Simulation summary

Q: What does r2SCAN give for the (112) surface of TiCuSiAs in P4/nmm?
A: The E_surf is 1.29 J/m2.

Q: What does r2SCAN give for Ni₃Zn (213) in I4/mmm, no. 139?
A: The E_surf is 2.08 J/m2.

Task: estimate the r2SCAN result for Cu₃O₄Y (111) in Pm3̄n, no. 223.
Answer: E_surf 1.10 J/m2

Q: What does HSEsol give for MgN₃Zr₂ (001) in Pnma, no. 62 (t_film = 4.8 Å) (remark: doubtful: it includes the strain energy of another functional's geometry)?
A: The E_surf is 3.01 J/m2.

Q: What does r2SCAN give for Ba₃O₂S (101̄1) in P3̄m1, no. 164 (terminated by a half layer of Ba over O, Ba and S)?
A: The E_surf is 0.44 J/m2.

Q: What does r2SCAN give for As₃Sb₄Sn (0001) in R3m, no. 160?
A: The E_surf is 0.12 J/m2.

Task: estimate the r2SCAN result for Ga₄HoTi₂ (101) in I4/mmm, no. 139.
Answer: E_surf 1.40 J/m2

Q: What does r2SCAN give for Fe₃Rh (210) in P4/mmm, no. 123?
A: The E_surf is 2.53 J/m2.

Q: What does r2SCAN give for AgNiO₆Pd₂ (110) in Cmmm, no. 65?
A: The E_surf is 1.25 J/m2.

Q: What does vdW-DF give for a (001)-oriented surface of GaO (gallium monoxide) in P4₁2₁2, no. 92 (t_film = 11.2 Å) (remark: doubtful: it includes the strain energy of another functional's geometry)?
A: The E_surf is 1.44 J/m2.

Q: What does r2SCAN give for Ba₂Cu₂S₅Th (100) in C2/m, no. 12 (terminated by Ba over S)?
A: The E_surf is 0.53 J/m2.

Task: estimate the r2SCAN result for Ge₅Rh₃Sc₂ (041) in Cmc2₁, no. 36.
Answer: E_surf 1.27 J/m2